AlPdZrLi [P-43m, No. 215]; PBEsol; cell volume V (16 atoms): 253.6 Å³
Hg5Hf9C8 [C2/m, No. 12]; r2SCAN; cell volume V: 1385 Å³; number of formula units Z: 4; volume per atom: 15.74 Å³
Fe4LaBaO7 [I-4, No. 82]; PBEsol; cell volume V (26 atoms): 366.2 Å³; volume per atom: 14.08 Å³
Rh3Ir [Pmmm, No. 47]; LDA; cell volume V: 53.57 Å³; number of atoms in the cell: 4
Re2WC [Pnma, No. 62]; r2SCAN; cell volume V (16 atoms): 200.0 Å³; volume per atom: 12.50 Å³
Mn2Ni3Cu3 [R32]; PET-OMat-S (machine-learned potential); cell volume V (hexagonal axes): 290.1 Å³; number of formula units Z: 3; volume per atom: 12.09 Å³
ZrTa2Nb3 [P4/mmm]; optB86b-vdW; cell volume V: 112.0 Å³; number of formula units Z: 1; volume per atom: 18.67 Å³
ordered Ga0.25Al0.75As [P-4m2, No. 115]; r2SCAN; cell volume V: 182.8 Å³; number of atoms in the cell: 8
Sr4Ag6MgHgAs6O24 [P-1, No. 2]; r²SCANh; cell volume V: 597.2 Å³; number of atoms in the cell: 42
HgClI [P-4m2, No. 115]; PBE+D3(BJ); cell volume V: 203.4 Å³; number of atoms in the cell: 6
Nb [Fd-3m, No. 227]; r2SCAN; cell volume V: 449.8 Å³; number of atoms in the cell: 24
TlLi5O3 [P3m1, No. 156]; r²SCANh; cell volume V: 99.36 Å³; number of atoms in the cell: 9; volume per atom: 11.04 Å³